* monoclinic Br6 Pd1 Se2 (C2/m): HSEsol unit cell volume 633.1 Å³, number of atoms in the cell 18
* tetragonal lithium thallium oxide (LiTlO2) (P4_12_12): r²SCAN unit cell volume 228.2 Å³, number of formula units Z 4
* orthorhombic Ir-Al compound IrAl3 (Cmcm): GGA-PBEsol unit cell volume (16 atoms) 244.2 Å³
* monoclinic yttrium gallium nitride (YGa3N4) (Cm): r2SCAN+rVV10 unit cell volume 206.4 Å³, number of formula units Z 2